DFT results

CaPtO3 [Cmcm]; PBEsol; PBEsol orientation-averaged coefficient of linear thermal expansion α at room temperature in the full quasiharmonic approximation: 8.1 ×10⁻⁶ K⁻¹; degree of cancellation of the positive part of the thermal expansion by negative-γ phonon modes at room temperature with the PBEsol functional: 0.00 %